{"compound": "Ba2Pd4Sb3P", "space_group": "P-4m2", "method": "DFT-r2SCAN", "volume-normalized absorption cross section of a small nanosphere in water (400–700 nm) [μm²/μm³]": 28, "volume-normalized absorption cross section of a small nanosphere in water (700–1350 nm) [μm²/μm³]": 7.1}
{"compound": "As2BiSn", "space_group": "R-3m, No. 166", "method": "r2SCAN+rVV10", "volume-normalized absorption cross section of a small nanosphere in water (400–700 nm) [μm²/μm³]": 4.3, "volume-normalized absorption cross section of a small nanosphere in water (700–1350 nm) [μm²/μm³]": 1.6}
{"compound": "CrPdRh2", "space_group": "R-3m, No. 166", "method": "DFT-r2SCAN", "volume-normalized absorption cross section of a small nanosphere in water (400–700 nm) [μm²/μm³]": 9.3, "volume-normalized absorption cross section of a small nanosphere in water (700–1350 nm) [μm²/μm³]": 2.4}
{"compound": "S8ScZr4", "space_group": "R-3m, No. 166", "method": "DFT-r2SCAN", "volume-normalized absorption cross section of a small nanosphere in water (400–700 nm) [μm²/μm³]": 12, "volume-normalized absorption cross section of a small nanosphere in water (700–1350 nm) [μm²/μm³]": 16}
{"compound": "SbSn5", "space_group": "P6/mmm, No. 191", "method": "DFT-r2SCAN", "volume-normalized absorption cross section of a small nanosphere in water (400–700 nm) [μm²/μm³]": 4.9, "volume-normalized absorption cross section of a small nanosphere in water (700–1350 nm) [μm²/μm³]": 1.7}
{"compound": "PtTe5", "space_group": "P2/m, No. 10", "method": "r2SCAN+rVV10", "volume-normalized absorption cross section of a small nanosphere in water (400–700 nm) [μm²/μm³]": 12, "volume-normalized absorption cross section of a small nanosphere in water (700–1350 nm) [μm²/μm³]": 2.1}
{"compound": "Cu3InPd4", "space_group": "I4/mmm, No. 139", "method": "DFT-r2SCAN", "volume-normalized absorption cross section of a small nanosphere in water (400–700 nm) [μm²/μm³]": 21, "volume-normalized absorption cross section of a small nanosphere in water (700–1350 nm) [μm²/μm³]": 5.0}
{"compound": "AgO6Pd3", "space_group": "Cmmm, No. 65", "method": "DFT-r2SCAN", "volume-normalized absorption cross section of a small nanosphere in water (400–700 nm) [μm²/μm³]": 14, "volume-normalized absorption cross section of a small nanosphere in water (700–1350 nm) [μm²/μm³]": 2.5}